Q: What does r2SCAN meta-GGA give for Sr3TbRhO6 (R-3c) (at 300 K)?
A: The frequency below which phonons contribute 50% of κL in 100 nm grains is 81 cm^-1 and the frequency below which phonons contribute 90% of κL in 100 nm grains is 196 cm^-1.

Task: estimate the vdW-DF-C09 result for TaOCl2Br (C2/m).
Answer: lowest ω_opt(Γ) (< 0 if imaginary) 41.98 cm^-1